crystal, space group, case, theory, formation enthalpy [eV]
RhNiAs, P4/nmm, "As(Ni)× defect, 24-atom cell, from the pure elements", PET-OMat-S (machine-learned potential), 3.25